formula & symmetry & functional & result \\
\hline
CdGa2SiP4 & P-42m & r2SCAN & calculated E_g 1.01 eV \\
O4 Pb1 Zr1 & I4₁/a & derived from the RPA on formation and cohesion (on r2SCAN's orbitals) & RPA formation energy per O atom -3.42 eV \\
Ge3 Mg4 N8 Si1 & P4̄ & HSE06 & volume 11.4 Å3/atom \\
Mg9 Pt2 Sr1 & I4₁/amd & r2SCAN & average QTAIM charge of Sr 1.31 e; average QTAIM charge of Mg 0.94 e; average QTAIM charge of Pt -4.91 e \\